Simulation summary

## V2MoO7 (P-1)
HSE06+D3 results
volume of the conventional unit cell: 277.6 Å³
number of atoms in the cell: 20
volume per atom: 13.88 Å³

## L12 TaCo3 (Pm-3m)
DFT (PBE) results
unit cell volume: 48.24 Å³
number of formula units Z: 1

## ordered Zn₀.₂₅Cd₀.₇₅Te (P4̄3m)
bond-order (force field) results
unit cell volume (8 atoms): 258.0 Å³
volume per atom: 32.25 Å³

## C1 Si2 U3 (P4/mbm)
DFT (r2SCAN) results
cell volume V: 238.2 Å³
number of atoms in the cell: 12

## C2 Ta1 Ti1 (P4/mmm)
revPBE results
unit cell volume (Z = 1): 43.48 Å³

## Ca1 Lu1 Mg6 (P6̄m2)
DFT (r2SCAN) results
unit cell volume (8 atoms): 202.6 Å³

## Hf3TaSiGe (Ama2)
PET-OMat-S (machine-learned potential) results
cell volume: 440.7 Å³
number of formula units Z: 4
volume per atom: 18.36 Å³

## Rh6 Sn23 Y7 (P3̄m1)
DFT (r2SCAN) results
unit cell volume (Z = 1): 836.3 Å³

## Cd1 S2 Sn1 (P4/mmm)
DFT-LDA results
unit cell volume (Z = 1): 84.11 Å³

## cubic PbZrO₃ (Pm3̄m)
DFT (r2SCAN) results
volume of the conventional unit cell (Z = 1): 72.05 Å³
volume per atom: 14.41 Å³

## Na (Im-3m)
r2SCAN+rVV10 results
conventional cell volume: 74.56 Å³
number of atoms in the cell: 2

## As1 Ga1 Ge1 O6 (P4₂nm)
DFT (r2SCAN) results
cell volume: 169.2 Å³
number of atoms in the cell: 18

## Cd2BiI (I-42d)
r2SCAN+rVV10 results
cell volume: 620.5 Å³
number of atoms in the cell: 16
volume per atom: 38.78 Å³

## C2 P1 S1 Ta4 (P6̄m2)
SOGGA11 results
unit cell volume (Z = 1): 110.8 Å³
volume per atom: 13.85 Å³

## NaMgAsO4 (I-4)
r2SCAN+D3(BJ)-ATM results
volume of the unit cell: 208.8 Å³
number of formula units Z: 2

## Ge3 Ni2 Sn1 (Pn3̄m)
hybrid DFT (HSE06) results
volume of the conventional unit cell: 197.8 Å³
number of formula units Z: 2

## MgZrPdCu (F-43m)
PET-OMat-S (machine-learned potential) results
volume of the conventional unit cell (16 atoms): 272.4 Å³
volume per atom: 17.02 Å³

## chalcopyrite ZnSnAs₂
BEEF-vdW results
unit cell volume (Z = 4): 429.9 Å³

## Ru2 Si2 U1 (I4/mmm)
BLYP results
unit cell volume (10 atoms): 173.8 Å³
volume per atom: 17.38 Å³

## O9 Pb3 Ti2 Zr1 (Pmm2)
PET-OMat-S (machine-learned potential) results
conventional cell volume: 214.5 Å³
number of atoms in the cell: 15

## grossite CaAl₄O₇
hybrid DFT (HSE06) results
volume of the conventional unit cell (48 atoms): 597.1 Å³

## Ge1 Mo1 Si1 (Cmcm)
DFT (PBE) results
unit cell volume (Z = 4): 173.6 Å³

## cooperite (PtS)
PET-MAD (a learned potential that was trained on r2SCAN), at its own relaxed structure and not DFT's results
unit cell volume (4 atoms): 74.52 Å³

## Hf1 In2 (P4/mmm)
DFT (r2SCAN) results
conventional cell volume (Z = 1): 70.43 Å³

## C1 Ge1 Sn2 (R3m)
SevenNet-l3i5 (machine-learned potential) results
cell volume (hexagonal axes): 245.6 Å³
number of atoms in the cell: 12

## YNiSi3 (Cmmm)
r2SCAN+rVV10 results
conventional cell volume (Z = 4): 322.8 Å³

## Au2RuTe3 (Pm)
r2SCAN+rVV10 results
cell volume V: 1806 Å³
number of formula units Z: 13
volume per atom: 23.16 Å³

## Al2 As3 B2 In4 Sb5 (Imm2)
MACE-MPA-0 (machine-learned potential) results
volume of the conventional unit cell (Z = 2): 875.9 Å³
volume per atom: 27.37 Å³

## Ga2 In1 Sb3 (Cmc2₁)
PET-OMAD-S (machine-learned potential) results
volume of the unit cell: 730.5 Å³
number of atoms in the cell: 24

## F6 Hf1 Sr1 (R3̄m)
DFT-LDA results
unit cell volume (hexagonal axes): 315.9 Å³
number of formula units Z: 3
volume per atom: 13.16 Å³

## Cu2 Rh2 Zn1 (R3̄m)
DFT (PBEsol) results
volume of the conventional unit cell (hexagonal axes, 15 atoms): 191.0 Å³

## As3 Ga3 In2 N2 (Imm2)
hybrid DFT (HSE06) results
conventional cell volume (Z = 2): 390.0 Å³